ScCo4Al3 [P4/mmm]
functional: r2SCAN meta-GGA
atomic volume: 12.3 Å³ per atom

Pt3In7 [Im-3m, no. 229], for T = 300 K
functional: r2SCAN meta-GGA
remark: metallic, and in good metals electrons carry most of the heat; the lattice part leaves out scattering by electrons, so may be too high
κel at 300 K from the Wiedemann–Franz relation: 52 W/mK
lattice thermal conductivity κL: 2.3 W/mK
isotopically pure κph: 2.3 W/mK
phonon thermal conductivity κph in grains of size 100 nm: 1.5 W/mK
lattice component of thermal diffusivity: 1.2 mm²/s
volumetric specific heat at constant volume: 1.88 MJ/(m³ K)
heat-capacity-weighted mean anharmonic linewidth relative to frequency (%): 2.9

ScVCr2O6 [R3, no. 146]
functional: r2SCAN+rVV10
maximum site-projected spin moment: 2.517 μB

amorphous (Al2O3)0.405(HfO2)0.413(Y2O3)0.183
functional: r2SCAN+rVV10
remark: a learned potential made the glass
mass density ρm: 5.511 g/cm3
Young's modulus E: 127.243 GPa
mean coordination of the cations: 5.432
mean nearest-neighbour bond distance: 2.030 Å
formation energy E_f: -3.499 eV atom⁻¹

VCo2Ga [P4/mmm], P4/mmm order with 67% unlike pairs
functional: BEEF-vdW
net spin moment: 0.50 Bohr magnetons per atom
observed: VCo2Ga (L2_1 Heusler, Fm-3m): saturation moment per atom = 0.48 μB

Ag2MnSnS4 [I-42m]
functional: r2SCAN shifted to the HSE06 gap
calculated offset of the absorption onset above the band gap: 0.03 eV
direct optical absorption onset E_onset at 10 μm⁻¹: 2.62 eV
direct absorption coefficient at 589 nm: 5.8 per μm
ideal PCE at 0.5 μm absorber thickness (direct transitions only): 30.1 %

Ta3Pd [Pm-3n, no. 223]
functional: WC
electronic DOS in a window of about ±0.2 eV centered on the Fermi energy: 1.036 states/eV per atom

Bi2Se2S [Pnma, no. 62], F replacing Se, 4c site (0.22, 0.25, 0.3), most favorable growth conditions for this defect
functional: r2SCAN+rVV10 with HSE06 band edges
formation energy at the VBM for charge state +1: -0.56 eV
formation energy at the VBM for charge state 0: 0.97 eV
formation energy at the VBM for charge state -1: 2.79 eV

Ta5GaB2(112) surface [I4/mcm, no. 140]
functional: r2SCAN meta-GGA
γ_surf: 3.16 J/m2

Fe10Si(112) surface [C2/m, no. 12], outermost layer Fe10Si, subsurface Fe10Si
functional: r2SCAN meta-GGA
work function φ: 4.78 eV

NiTeS2 [R-3m, no. 166]
functional: r2SCAN meta-GGA
imaginary part of the interband dielectric function at 3 eV: 10
imaginary part of the interband dielectric function at 5 eV: 4.9

YZrSi2 [Amm2, no. 38]
functional: r2SCAN meta-GGA
imaginary part of the interband dielectric function at 0.5 eV: 32
imaginary part of the interband dielectric function at 0.75 eV: 28
imaginary part of the interband dielectric function at 1 eV: 20
imaginary part of the interband dielectric function at 1.25 eV: 21
imaginary part of the interband dielectric function at 1.5 eV: 18
imaginary part of the interband dielectric function at 2 eV: 16

HgZnS2 [Pmn21, no. 31]
functional: r2SCAN meta-GGA
average Bader charge of Hg: 0.60 e
average Bader charge of Zn: 0.97 e
average Bader charge of S: -0.78 e

BaZnP2O7 [P-1, no. 2], Sb replacing Zn, on 1 of 4 sublattice sites
functional: r2SCAN+D3(BJ)-ATM
remark: doubtful: it includes the strain energy of another functional's geometry
energy of substitution: 3.55 eV

Cu3Zn3Ga [Cmmm, no. 65]
functional: r2SCAN meta-GGA
number of electrons in occupied 4p states per Ga atom: 3.2
EF-referenced center of mass of the occupied Ga 4p partial DOS: -3.74 eV

Ba2ZnMoO6 [Fm-3m], La on Ba's site
functional: r2SCAN with HSE06 band edges
remark: further charges may be stable
ZPL energy for hole capture by the 0 charge state: 3.05 eV
reorganisation energy λ for hole capture by a centre of charge 0: 0.83 eV
mean phonon energy of the q → q + 1 hole-capture transition with q = 0: 70 meV
Huang–Rhys factor S (lower bound, hole capture, q = 0): 11.9
classical hole capture barrier from the configuration coordinate diagram (initial charge 0): 1.47 eV
peak emission energy Eem for hole capture at charge 0 (if radiative): 2.21 eV